DFT results

- BaZnPo₂ (I4/mcm): r2SCAN+rVV10 volume of the unit cell 534.6 Å³, number of formula units Z 4
- B₂O₂S (R-3c): r2SCAN+rVV10 cell volume (hexagonal axes, 90 atoms) 1364 Å³
- KPtSc₂Te₆ (R-3m): rev-vdW-DF2 unit cell volume (hexagonal axes, Z = 3) 864.0 Å³
- Ba2MgP2 (Ibam): r2SCAN+rVV10 unit-cell volume (Z = 4) 593.6 Å³
- BaPdGe₃ (I4mm): HSE06 cell volume 216.7 Å³, number of formula units Z 2
- SbBPAs (Pmm2): PET-OMat-S (machine-learned potential) cell volume 87.51 Å³, number of atoms in the cell 4, volume per atom 21.88 Å³
- Ca2AgGa (Fm-3m): OFR2 unit-cell volume 381.0 Å³, number of formula units Z 4
- WN (P6₃mc): PET-OMat-S (machine-learned potential) unit-cell volume 47.79 Å³, number of atoms in the cell 4, volume per atom 11.95 Å³
- Ca₁₅Bi₃₂MgO₆₄ (C2/m): r2SCAN+rVV10 unit-cell volume 3752 Å³, number of formula units Z 2
- BiIn2GaS6 (P21/m): r2SCAN+rVV10 unit-cell volume 466.0 Å³, number of atoms in the cell 20, volume per atom 23.30 Å³
- Sc₃MoN₅ (P-1): r2SCAN cell volume V 217.3 Å³, number of atoms in the cell 18
- Cu₂(NO₃)₄·5H₂O (C2/c): r2SCAN+U+rVV10 volume of the unit cell 1201 Å³, number of formula units Z 4
- Ti₂ZrCN₂ (I4mm): r2SCAN unit cell volume 128.9 Å³, number of atoms in the cell 12
- ZrAg₅ (Cmmm): r2SCAN+rVV10 cell volume (Z = 2) 214.6 Å³
- rutile SnO2 (P42/mnm): SevenNet-0+D3(BJ) (machine-learned potential) cell volume V 74.33 Å³, number of atoms in the cell 6, volume per atom 12.39 Å³
- Pd₅Pt₅Cu₂ (C2/m): r2SCAN conventional cell volume (24 atoms) 349.2 Å³